Interstitial hydrogen (H_i) in In4As3P in #25 was studied in r2SCAN+rVV10, where its relaxation volume of one H interstitial equals 20.2 Å³ and its change in total magnetic moment of the cell on adding one H atom equals 0.00 Bohr magnetons.